Simulation summary

According to PET-OMAD-S (machine-learned potential), the hafnium palladium silicide HfPdSi (P-62m, No. 189) has a conventional cell volume (Z = 3) of 142.7 Å³. According to r2SCAN+rVV10, Sc2GeTe4 (C2/m, No. 12) has a conventional cell volume (Z = 2) of 412.6 Å³. According to DFT-LDA, ordered CuS0.75Se0.25 (P3m1, No. 156) has a conventional cell volume (8 atoms) of 137.7 Å³. According to r2SCAN+rVV10, SiH2S (Amm2) has a conventional cell volume (Z = 2) of 124.9 Å³. According to PET-OMat-S (machine-learned potential), LiYPdGe (F-43m) has a conventional cell volume (Z = 4) of 278.5 Å³ and a volume per atom of 17.41 Å³. At the MACE-MPA-0 (machine-learned potential) level, BeCu2GeSe4 (Ama2) shows a conventional cell volume (Z = 4) of 673.4 Å³. At the r2SCAN+SOC level, Pb3Sn3Se2Te4 (C2/m, No. 12) shows a conventional cell volume of 766.8 Å³ and a number of formula units Z of 2. At the r2SCAN meta-GGA level, Na2HoSbS4 (P2/m, No. 10) shows a conventional cell volume (8 atoms) of 180.7 Å³. According to r2SCAN meta-GGA, YGe2VTe6 (Fdd2, No. 43) has a conventional cell volume (80 atoms) of 2632 Å³. According to PET-MAD-S 1.6 (machine-learned potential), As2O3 (P-3m1) has a conventional cell volume (5 atoms) of 57.80 Å³ and a volume per atom of 11.56 Å³. According to GGA-PBEsol, rocksalt NaBr (Fm-3m, No. 225) has a conventional cell volume of 207.0 Å³, a number of atoms in the cell of 8 and a volume per atom of 25.87 Å³. According to DFT-LDA, NaLi3S2 (Pn-3m) has a conventional cell volume (12 atoms) of 204.2 Å³ and a volume per atom of 17.02 Å³.